DFT results

## cubic InAgNiMg in F4̄3m, #216
r2SCAN results
elastic constant (C11): 117 GPa
elastic constant (C12): 90.4 GPa
elastic constant (C44): 61.0 GPa

## monoclinic AlRhLa₃ in C2/m, #12
r2SCAN results
elastic constant (C44): 21.7 GPa
elastic constant (C55): 16.2 GPa
elastic constant (C66): 11.2 GPa
elastic constant (C15): 1.4 GPa
elastic constant (C25): -3.1 GPa
elastic constant (C35): 4.3 GPa